Computed values

* double perovskite FeO6Sr2W: r²SCAN magnetic moment 4.0 μB/formula unit
* Al2Si in P6_3/mmc, #194: r²SCAN magnetic moment 0.00 μB/formula unit
* Cd4S3Te in Pmn2_1, #31: HSEsol magnetic moment 0.00 μB/formula unit
* CoNi5 in Amm2, #38: PBEsol magnetic moment 4.89 μB/formula unit
* FeLaN2 in P3_121, #152: r²SCAN magnetic moment 0.00 μB/formula unit
* FeMo5 in C2/m, #12: r²SCAN (remark: another spin order may be lower) magnetic moment 2.82 μB/formula unit
* Cu3Zn2TaO6 in C2/m: r²SCAN magnetic moment 0.00 μB/formula unit
* Cs3SrNi2F9 in P-3m1: r2SCAN+U magnetic moment 0.00 μB/formula unit
* C2CsLaN4 in R-3m, #166: r²SCAN magnetic moment 0.00 μB/formula unit
* ErPdAs in F-43m: PBEsol+SOC (remark: other calculations of this phase find no net moment) magnetic moment 2.60 μB/formula unit
* LiCo4O8 in F-43m: r²SCAN magnetic moment 3.00 μB/formula unit
* AsBiMn2 in P-6m2, #187: r²SCAN magnetic moment 7.8 μB/formula unit
* Bi2NiO5 in P-1: r2SCAN+U+rVV10 magnetic moment 0.00 μB/formula unit
* Al2BaLa9N8 in P4/nmm, #129: r²SCAN magnetic moment 0.00 μB/formula unit
* NaO3V in C2/c, #15: r2SCAN+rVV10 magnetic moment 0.00 μB/formula unit
* MnGa in P213: PBE (remark: another spin order may be lower) magnetic moment 2.23 μB/formula unit
* Heusler GaHfPd2: revPBE magnetic moment 0.00 μB/formula unit
* Cl6Cs2CuMn in I4/mmm, #139: PBEsol magnetic moment 4.0 μB/formula unit
* hexagonal Mn5Si3: PBEsol magnetic moment 11.24 μB/formula unit
* Lu2O5Ru in C2/m, #12: r²SCAN (remark: the magnetic order is undecided) magnetic moment 1.00 μB/formula unit
* I16O80Pr15Tm in C2, #5: r²SCAN (remark: 4f moments left out) magnetic moment 0.00 μB/formula unit
* P2S6Sn2 in R-3, #148: r2SCAN+rVV10 magnetic moment 0.00 μB/formula unit
* As2BeGe in I-42d, #122: HSE06 magnetic moment 0.00 μB/formula unit
* tetragonal BiOI in P4/nmm: r2SCAN+D4 magnetic moment 0.00 μB/formula unit
* Cl4Pa in I4_1/amd, #141: r2SCAN+rVV10 magnetic moment 0.00 μB/formula unit
* Co9GaSc2 in P4/mmm, #123: r²SCAN (remark: another spin order may be lower) magnetic moment 11.99 μB/formula unit
* Ba4PdIn2O8 in I4/mmm: r²SCAN magnetic moment 0.00 μB/formula unit
* Co2Mn3O8 in Pmn2_1, #31: r²SCAN (remark: the magnetic order is undecided) magnetic moment 3.00 μB/formula unit
* double perovskite CaO6Sr2Te: HSE06 magnetic moment 0.00 μB/formula unit
* As4Li3TaZn2 in I-42m, #121: HSEsol magnetic moment 0.00 μB/formula unit
* Sr2PdScO6 in P21/c: r²SCAN magnetic moment 1.0 μB/formula unit
* Na2NpO4 in Cmmm, #65: r²SCAN magnetic moment 0.00 μB/formula unit